- monoclinic NaGaSi₂O₆ (C2/c): HSE06 cell volume (40 atoms) 421.2 Å³, volume per atom 10.53 Å³
- ZrOsSi (Pnma): r2SCAN volume of the unit cell (12 atoms) 194.3 Å³
- tetragonal Ag₂GaAlS₄ (I-4): r2SCAN conventional cell volume (16 atoms) 341.9 Å³
- ZnB12O14(OH)10 (P21/c): HSE06 unit cell volume 853.5 Å³, number of formula units Z 2